ThPuP2 [#166] by r2SCAN meta-GGA → total magnetic moment 0.00 μB/formula unit
GaAlSb2 [#115] by r²SCAN+rVV10 → magnetic moment 0.00 μB per formula unit
Mn2O3 [#167] by r2SCAN meta-GGA (remark: doubtful: this method may have relaxed the cell to another structure than the given one) → total magnetic moment per formula unit 2.0 μB
Ti4Fe3Co9 [#221] by r2SCAN meta-GGA → magnetic moment 20.76 μB/formula unit